DFT results

Formula, Space group, Theory, Result
ZrNb5CN5, P3m1, DFT (LDA), conventional cell volume 127.7 Å³; number of atoms in the cell 12
SrAl2S4 (strontium thioaluminate), Cccm, PET-MAD-S 1.6 (machine-learned potential), conventional cell volume 663.0 Å³; number of atoms in the cell 28; volume per atom 23.68 Å³